Computed values

tetragonal La₂HfIr₄Ge₃ (space group P4̄m2) by r2SCAN -> field gradient Vzz (La) 6.06 ×10²¹ V/m², field gradient's asymmetry (La) 0.56, quadrupole coupling size (La) 30.2 MHz, highest NQR line (La) 6.26 MHz, field gradient's asymmetry (Hf) 0.00
monoclinic CuGe₂As₃ (space group Cc) by r2SCAN+rVV10 -> density 5.53 g/cm³, energy above competing phases -8 meV/atom, cohesive energy 3.63 eV/atom, states at Fermi level 0.03 per eV per atom
monoclinic Ag₃PtBr₆F₂ (space group C2/m) by r2SCAN+rVV10 -> states at Fermi level with spin-orbit coupling 0.40 per eV per atom
orthorhombic Sr₂ZnO₃ (space group Immm) by r2SCAN -> quadrupole coupling size (Zn) 60.9 MHz, highest NQR line (Zn) 18.3 MHz
tetragonal LiBaIn (space group I4/mmm) by r2SCAN -> states at the Fermi level 0.50 per eV per atom
PtTiF7 (space group C2) by r2SCAN+rVV10 -> formation energy -2.61 eV/atom
tetragonal CoSb₂O₆ (space group P4₂/mnm), temp. 300 K by r2SCAN+U -> median free path (heat carriers) 87 nm, median speed (heat carriers) 3.7 km/s, median lifetime (heat carriers) 21 ps
rhombohedral Y₈As₃Se₅ (space group R3̄m) by r2SCAN -> shear modulus 50.2 GPa, Young's modulus 125 GPa, Poisson ratio 0.24, density 5.69 g/cm³, hydrostatic bulk modulus 80.6 GPa, universal anisotropy index 1.0